Crystal, Symmetry, Case, Theory, Result
hexagonal K₃Ta₃O₆(BO₃)₂, P6̄2m, at a temperature of 300 K, r2SCAN meta-GGA, phonon thermal conductivity (κ_ph) 2.2 W/(m K); phonon thermal conductivity of the isotopically pure crystal 2.2 W/(m K); polycrystalline lattice thermal conductivity (100 nm grain size) 2.1 W/(m K); lattice thermal diffusivity 0.97 mm²/s; constant-volume heat capacity 2.31 MJ/(m³ K); heat-capacity-weighted anharmonic linewidth (% of frequency) 5.8
hexagonal HfCoP, P6̄m2, -, GGA-PBEsol, lowest zone-centre optic mode frequency (negative when imaginary) 97.36 cm-1
tetragonal Ca₂Ir₃PtSi₄, P4̄m2, -, r2SCAN meta-GGA, N(E_F) with SOC 0.48 per eV per atom; cohesive energy per atom with spin-orbit coupling (SOC) 5.65 eV per atom
NiMnSe2, P-3m1, -, HSE06 hybrid DFT, computed minimum vertical gap between the valence and conduction bands 1.70 eV